First-principles data

When MnSnN2 (space group I-42d) is calculated with PBEsol+SOC (remark: not the ground state), the magnetic moment per formula unit is 4.95 μB.
We ran r²SCAN on Nb<sub>10</sub>Sr<sub>3</sub>Ba<sub>2</sub>O<sub>30</sub> (space group P1, #1) and found that its magnetic moment is 0.00 μB/formula unit.
We ran rev-vdW-DF2 on ReMoS<sub>4</sub> (space group P-6m2, #187) and found that its total spin moment is 0.29 μB per formula unit.
When Zr<sub>2</sub>CN<sub>4</sub> (space group P-3m1, #164) is calculated with r²SCAN+rVV10, the net magnetic moment is 0.00 μB/formula unit.